Computed values

Formula	Symmetry	Method	Result
CsScF4	I-4m2	LDA	cell volume 219.0 Å³; number of atoms in the cell 12
Nb2V3Ru3	Cmmm	PBEsol	cell volume (16 atoms) 227.5 Å³; volume per atom 14.22 Å³
Cs2ScAlS4	C2	HSE06	cell volume 543.7 Å³; number of formula units Z 2
alpha-CuAlBr₄	-	PBE	cell volume 379.2 Å³; number of formula units Z 2
AgRhS₂	R-3m	optB88-vdW	cell volume (hexagonal axes) 236.7 Å³; number of atoms in the cell 12; volume per atom 19.72 Å³
Ba₂SrCaTe₄	I4/mmm	MS-B86bl	cell volume 655.6 Å³; number of formula units Z 2
YAu₃	Pmmn	revPBE+D3	cell volume (8 atoms) 152.3 Å³
Zr4NiGe	I422	PBEsol	cell volume (Z = 2) 223.2 Å³
Cd₂SnSe₄	I-4	HSE06	cell volume (14 atoms) 410.6 Å³
CsKAu₂	Fm-3m	r2SCAN+rVV10	cell volume 533.1 Å³; number of formula units Z 4
Fe₂CoAl	P4/nmm	r2SCAN	cell volume 93.92 Å³; number of formula units Z 2
Y2RhIr3Si4	P-4m2	r2SCAN	cell volume 165.5 Å³; number of formula units Z 1